DFT results

Formula	Symmetry	System	Method	Zero-frequency IPA refractive index n(0)	IPA birefringence Δn(0) in the static limit	experiment
scacchite (manganese chloride)	-	gap: HSE06, wavelength: 589, thickness: 500	r²SCAN+U+rVV10 with independent particles and HSE06's gap, at long wavelengths	1.82	0.046	refractive index = 1.622 (scacchite, at 589 nm, along c)
KAcSn2O6	I-42m	gap: HSE06, wavelength: 589, thickness: 500	r²SCAN+rVV10 with independent particles and HSE06's gap, at long wavelengths	1.96	0.011	-
NaAgS	P4/nmm	gap: G0W0, wavelength: 589, thickness: 500	r²SCAN with independent particles and G0W0's gap, at long wavelengths	2.37	0.038	-
RbLiPb2Te3	R3m	gap: own, wavelength: 589, thickness: 500	r²SCAN+rVV10 with independent particles and r²SCAN+rVV10's gap, at long wavelengths	3.28	0.240	-
Ge2TeSe	Cm	gap: HSE06, wavelength: 589, thickness: 100	r²SCAN with independent particles and HSE06's gap, at long wavelengths	5.15	0.392	-
C8N4S8	P-1	gap: HSE06, wavelength: 589, thickness: 500	r²SCAN+D4 with independent particles and HSE06's gap, at long wavelengths	2.52	1.384	-
Li11Si6As5Te22	C2	gap: HSE06, wavelength: 589, thickness: 30	r²SCAN+rVV10 with independent particles and HSE06's gap, at long wavelengths	3.60	0.259	-
LiInP2Se6	P-31c	gap: G0W0, wavelength: 475, thickness: 500	r²SCAN+rVV10 with independent particles and G0W0's gap, at long wavelengths	2.64	0.324	-
Na2PdTe2	Cmc21	gap: own, wavelength: 589, thickness: 500	r²SCAN with independent particles and r²SCAN's gap, at long wavelengths	3.18	1.097	-
InZrCl4F	C2/m	gap: G0W0, wavelength: 230, thickness: 500	r²SCAN with independent particles and G0W0's gap, at long wavelengths	1.83	0.189	-
KCdF3	P4/mbm	gap: HSE06, wavelength: 589, thickness: 500	r²SCAN with independent particles and HSE06's gap, at long wavelengths	1.48	0.004	KCdF3 (Pnma): refractive index = 1.46 (at 589 nm)
NaCuS	P63/mmc	gap: HSE06, wavelength: 589, thickness: 500	r²SCAN with independent particles and HSE06's gap, at long wavelengths	2.39	0.446	-